Computed values

r2SCAN+rVV10 run on Bi3O2Se3 [I4/mmm], (001) surface, ending in Se over Bi finished: out-of-plane displacement of outer selenium atoms (positive away from the slab centre) = 0.04 angstrom